Simulation summary

Hf3Se4Te2 (P-3m1) by BEEF-vdW => cell volume V (Z = 1) 262.0 Å³